{"formula": "calcium iridium silicide (CaIr3Si7)", "sg": "R-3c, rhombohedral", "xc": "DFT (r2SCAN)", "Fermi-level DOS including spin-orbit effects [per eV per atom]": 0.23, "binding energy per atom relative to free atoms (SOC included) [eV/atom]": 5.55}
{"formula": "intermetallic Ba3Au4In4", "sg": "Immm, orthorhombic", "xc": "DFT (r2SCAN)", "Fermi-level DOS including spin-orbit effects [per eV per atom]": 0.40}
{"formula": "intermetallic IrCu4Zn4", "sg": "I4/mmm, tetragonal", "xc": "DFT (r2SCAN)", "Fermi-level DOS including spin-orbit effects [per eV per atom]": 0.33, "binding energy per atom relative to free atoms (SOC included) [eV/atom]": 3.20}
{"formula": "intermetallic Hf6TaSn", "sg": "Pm-3, cubic", "xc": "DFT (r2SCAN)", "Fermi-level DOS including spin-orbit effects [per eV per atom]": 1.20}
{"formula": "intermetallic RhPd6Au", "sg": "P4/mmm, tetragonal", "xc": "DFT (r2SCAN)", "Fermi-level DOS including spin-orbit effects [per eV per atom]": 1.11}
{"formula": "Sc5SbSe5", "sg": "C2/m", "xc": "DFT (r2SCAN)", "Fermi-level DOS including spin-orbit effects [per eV per atom]": 0.37}
{"formula": "neptunium technetium silicide (Np2Tc3Si4)", "sg": "P2_1/c, monoclinic", "xc": "DFT (r2SCAN)", "Fermi-level DOS including spin-orbit effects [per eV per atom]": 0.62}
{"formula": "LaCePt2Sb2", "sg": "P3m1", "xc": "r²SCAN+rVV10", "Fermi-level DOS including spin-orbit effects [per eV per atom]": 0.16}
{"formula": "intermetallic Ba2RhIr", "sg": "Amm2, orthorhombic", "xc": "DFT (r2SCAN)", "Fermi-level DOS including spin-orbit effects [per eV per atom]": 0.52}
{"formula": "intermetallic ZrTaRu2", "sg": "P4/mmm, tetragonal", "xc": "DFT (r2SCAN)", "Fermi-level DOS including spin-orbit effects [per eV per atom]": 0.76, "binding energy per atom relative to free atoms (SOC included) [eV/atom]": 6.85}
{"formula": "copper(II) telluride", "sg": "P-3m1, trigonal", "xc": "r²SCAN+rVV10", "Fermi-level DOS including spin-orbit effects [per eV per atom]": 0.52}
{"formula": "intermetallic U2RuGa8", "sg": "P4/mmm, tetragonal", "xc": "DFT (r2SCAN)", "Fermi-level DOS including spin-orbit effects [per eV per atom]": 0.38}
{"formula": "HfSbS4", "sg": "C2/m", "xc": "r²SCAN+rVV10", "Fermi-level DOS including spin-orbit effects [per eV per atom]": 0.31}
{"formula": "intermetallic Ta3Nb4Zn", "sg": "P4/mmm, tetragonal", "xc": "DFT (r2SCAN)", "Fermi-level DOS including spin-orbit effects [per eV per atom]": 1.14, "binding energy per atom relative to free atoms (SOC included) [eV/atom]": 6.19}
{"formula": "intermetallic Ru2AuAl3", "sg": "Cmmm, orthorhombic", "xc": "DFT (r2SCAN)", "Fermi-level DOS including spin-orbit effects [per eV per atom]": 0.17}
{"formula": "Mn2CuSn2", "sg": "Pmma", "xc": "DFT (r2SCAN)", "Fermi-level DOS including spin-orbit effects [per eV per atom]": 0.41}
{"formula": "HfZnGe", "sg": "P4/nmm", "xc": "DFT (r2SCAN)", "Fermi-level DOS including spin-orbit effects [per eV per atom]": 0.36}
{"formula": "strontium manganese platinum silicide (Sr2MnPt3Si4)", "sg": "P-4m2, tetragonal", "xc": "DFT (r2SCAN)", "Fermi-level DOS including spin-orbit effects [per eV per atom]": 0.40}
{"formula": "intermetallic Rh2AgSn4", "sg": "R-3m, rhombohedral", "xc": "DFT (r2SCAN)", "Fermi-level DOS including spin-orbit effects [per eV per atom]": 0.38}
{"formula": "intermetallic AuInAl", "sg": "P4/nmm, tetragonal", "xc": "DFT (r2SCAN)", "Fermi-level DOS including spin-orbit effects [per eV per atom]": 0.28}
{"formula": "CrPd9Te2", "sg": "P4/mmm", "xc": "DFT (r2SCAN)", "Fermi-level DOS including spin-orbit effects [per eV per atom]": 0.79}
{"formula": "AcCrOSe2", "sg": "C2/m, monoclinic", "xc": "DFT (r2SCAN)", "Fermi-level DOS including spin-orbit effects [per eV per atom]": 0.08}
{"formula": "intermetallic CaZnSn", "sg": "P6_3mc, hexagonal", "xc": "DFT (r2SCAN)", "Fermi-level DOS including spin-orbit effects [per eV per atom]": 0.09}
{"formula": "intermetallic SrCu2Bi2", "sg": "P2_1/m, monoclinic", "xc": "r²SCAN+rVV10", "Fermi-level DOS including spin-orbit effects [per eV per atom]": 0.27}
{"formula": "intermetallic V4WRu", "sg": "P4/mmm, tetragonal", "xc": "DFT (r2SCAN)", "Fermi-level DOS including spin-orbit effects [per eV per atom]": 0.54, "binding energy per atom relative to free atoms (SOC included) [eV/atom]": 5.61}
{"formula": "intermetallic Mn2Au3", "sg": "C2/m, monoclinic", "xc": "DFT (r2SCAN)", "Fermi-level DOS including spin-orbit effects [per eV per atom]": 0.29}
{"formula": "RbAmPo2", "sg": "R-3m", "xc": "r²SCAN+rVV10", "Fermi-level DOS including spin-orbit effects [per eV per atom]": 0.87}
{"formula": "lanthanum ruthenium antimonide (LaRu2Sb2)", "sg": "P4/nmm, tetragonal", "xc": "DFT (r2SCAN)", "Fermi-level DOS including spin-orbit effects [per eV per atom]": 0.60}
{"formula": "Ti2TeS3", "sg": "Pm, monoclinic", "xc": "r²SCAN+rVV10", "Fermi-level DOS including spin-orbit effects [per eV per atom]": 0.24}
{"formula": "intermetallic Y4PdPt2", "sg": "R-3m, rhombohedral", "xc": "DFT (r2SCAN)", "Fermi-level DOS including spin-orbit effects [per eV per atom]": 0.71}
{"formula": "HfPd7Au4", "sg": "P-1", "xc": "DFT (r2SCAN)", "Fermi-level DOS including spin-orbit effects [per eV per atom]": 0.36}
{"formula": "intermetallic Ba2Sn3Bi2", "sg": "C2/m, monoclinic", "xc": "r²SCAN+rVV10", "Fermi-level DOS including spin-orbit effects [per eV per atom]": 0.56}